First-principles data

r²SCAN gives Li3Mg4Ga [R-3m] a theoretical density of 2.05 g/cc, a formation energy with respect to competing phases of 28 meV/atom and a DOS at EF of 0.27 per eV per atom. r²SCAN predicts that Sc3Rh2Al [P4/mmm] has a reflectance at 450 nm of 43 %, a reflectance at 550 nm of 48 %, a reflectance at 633 nm of 53 % and a reflectance at 650 nm of 54 %. r²SCAN predicts that La15Y4Sc [P4/mmm] has a shear modulus μ of 19.5 GPa, a Young's modulus E of 46.6 GPa, a negative ratio of transverse to axial strain of 0.20, a theoretical density of 5.61 g/cc, a bulk modulus of 25.7 GPa and a universal anisotropic index of 0.68. r²SCAN gives Nb4WMn5 [P4/mmm] a calculated Eg of 0.00 eV. r²SCAN predicts that Pd6ZnAl [Cmmm] has a C11 of 213 GPa, a C12 of 156 GPa, a C13 of 136 GPa, a C22 of 201 GPa, a C23 of 156 GPa and a C33 of 214 GPa. r²SCAN+rVV10 gives Nb2MoS6 [C2/m] an EFG Vzz (Mo) of -10.7 ×10²¹ V/m², an electric field gradient asymmetry η at the molybdenum nucleus of 0.29, a magnitude of the Mo quadrupole coupling constant of 5.68 MHz, a highest Mo NQR frequency of 1.68 MHz, an EFG Vzz (Nb) of -6.33 ×10²¹ V/m² and an electric field gradient asymmetry η at the niobium nucleus of 0.24. HSE06 with spin–orbit coupling gives holes in Ca4BiSbS [I4mm] a thermopower S with 1e+18 carriers/cm³ at 600 K of 471 uV/K, a thermopower S with 1e+19 carriers/cm³ at 600 K of 281 uV/K and a thermopower S with 1e+20 carriers/cm³ at 600 K of 128 uV/K. r²SCAN predicts that YNiZn [Pnma] has an average volume per atom of 17.6 Å³ per atom. r²SCAN predicts that UNbB4 [P6/mmm] has a CIE L* of 80, a redness (a*) of 0.00, a color parameter b* of 3 and a C* (CIELAB color) of 3. GGA-PBEsol predicts that RaBe2AsP [Cmcm] has a G_Hill of 47.37 GPa, an aggregate Young's modulus Y (VRH) of 114.7 GPa, a maximum zone-centre phonon frequency ω_max of the modelled cell of 546.6 1/cm, a formation energy referenced to the I4/mmm phases of RaBe2P2 and RaBe2As2 of 1.378 meV/atom, a Poisson's ratio νH in the Hill approximation of 0.211 and a longitudinal acoustic velocity (polycrystalline average) of 4.605 km s⁻¹. r²SCAN gives La2Pt3AuGa4 [P-4m2] an intraband plasma frequency of 4.49 eV, a √⟨v_F²⟩ of 5.04 ×10⁵ m/s, a ρ·λ of 12.9 ×10⁻¹⁶ Ω m², a minimum unscreened plasma frequency of 2.94 eV, a ħω_p (max) of 5.09 eV and a figure of merit ρλ along the optimal transport axis of 10.1 ×10⁻¹⁶ Ω m². r²SCAN gives SrGeN2 [I-42d] an energy above hull (E_hull) of 23 meV/atom, a cohesive energy of 4.52 eV/atom and a theoretical density of 5.45 g/cc. MACE-MPA-0+D3(BJ) (machine-learned potential) predicts that a sheet of Sn2PtS6 [C2/m] (1L nanosheet) has a cleaving energy of 0.47 J m⁻². r²SCAN+rVV10 gives melt-quenched amorphous Ge–Sb–Te (50 at.% Ge, 20 at.% Sb and 30 at.% Te) (remark: a learned potential made the glass; its conductivities tend to be high) a Cahill-Pohl minimum thermal conductivity at 300 K of 0.35 W m-1 K-1, a Cahill–Pohl κ_min(T → ∞) of 0.36 W m-1 K-1, a P-wave velocity VP of 2.91 km s⁻¹ and a transverse elastic wave velocity of 1.60 km s⁻¹. GGA-PBEsol predicts that Ti5Pt [Cmmm] has a min. optical phonon freq. at Γ (imag. as negative) of 91.67 1/cm. r²SCAN+U predicts that K2Fe(HPO4)(H2PO4)F2 [P21] has an EFG Vzz (Fe) of 1.14 ×10²¹ V/m² and an electric field gradient asymmetry η at the iron nucleus of 0.61. r²SCAN gives Pt4GaBi5 [C2/m] a total DOS at the Fermi energy calculated with SOC of 0.46 per eV per atom. r²SCAN+rVV10 predicts that C18H5F5 [P-1] has a conduction-band effective mass of 11.00 m_0. r²SCAN predicts that VNi4Al5 [P4/mmm] has an average Bader volume of V of 14.3 Å^3, an average Bader volume of Ni of 17.9 Å^3 and an average Bader volume of Al of 7.4 Å^3. HSE predicts that Bi2Se3O10 [C2/c] has a calculated min. direct gap of 5.048 eV. r²SCAN with spin–orbit coupling gives holes in CaCuAsO4 [Imma] a thermopower S with 1e+18 carriers/cm³ at 300 K of 583 uV/K, a thermopower S with 1e+19 carriers/cm³ at 300 K of 386 uV/K, a thermopower S with 1e+20 carriers/cm³ at 300 K of 200 uV/K and a thermopower S with 1e+21 carriers/cm³ at 300 K of 70 uV/K. r²SCAN predicts that Mg4NiSn [Immm] has an energy width ΔE of the hyperbolic window of 0.00 eV and an average interband dielectric loss factor ε″ over the 800–2500 nm band of 42. r²SCAN gives ScZrFe2 [Fm-3m] a real part of the dielectric constant at a wavelength of 633 nm of -1.8 and an imaginary permittivity ε″ at 633 nm of 25. r²SCAN gives MnSb3 [Pnma] a calculated Eg of 0.00 eV.